| formula | space group | case | functional | remark | ΔHf (EF = E_VBM + Eg/2) [eV] |
|---|---|---|---|---|---|
| luzonite Ga0.75Al0.25As | - | As_{Ga}, in the growth that favours it most | r²SCAN with HSE06 band edges | further charges may be stable | 1.58 |
| Cu2MgSiTe3S | Cm | V_{Mg}, in the growth that favours it most | r²SCAN+rVV10 with HSE06 band edges | further charges may be stable | 0.10 |
| zinc-blende InP | F-43m | Ba_{In}, in the growth that favours it most | r²SCAN+rVV10 with HSE06 band edges | - | 2.98 |
| 2H-MoS2 | P63/mmc | Mo_{S}, in the growth that favours it most | r²SCAN+rVV10 with HSE06 band edges | The perfect crystal gains by a distortion that a defect or a carrier set off in another calculation, so it is probably unstable at 0 K, and these numbers are for the undistorted form | 3.16 |
| TiS2 | R-3m | Ta on Ti's site, in the growth that favours it most | r²SCAN+rVV10 with HSE06 band edges | - | 0.12 |
| BaAl4O7 | Pnma | O_{i}, in the growth that favours it most | r²SCAN with HSE06 band edges | further charges may be stable | 1.73 |
| LaHPo | P-6m2 | Ti_{La}, in the growth that favours it most | r²SCAN with HSE06 band edges | - | 2.27 |
| Zn4TeSe3 | R3m | Al on Zn's site, site 3a at 0 0 0, in the growth that favours it most | r²SCAN+rVV10 with HSE06 band edges | - | 0.15 |
| SrAl2O4 | P63 | V_{O}, site 6c at 0.09 0.37 0.51, in the growth that favours it most | r²SCAN with HSE06 band edges | further charges may be stable | -0.47 |
| ordered AgAlTe0.5S1.5 | C2 | F_{S}, site 4c at 0.25 0.29 0.7, in the growth that favours it most | r²SCAN with HSE06 band edges | - | 1.30 |
| orthorhombic ZnSb | Pbca | V_{Zn}, in the growth that favours it most | r²SCAN with HSE06 band edges | further charges may be stable | 0.29 |
| C16H15NO3S2 | P-1 | V_{C}, site 2i at 0.08 0.71 0.52, in equilibrium with the phases into which the crystal would decompose | r²SCAN+rVV10 with HSE06 band edges | - | 0.72 |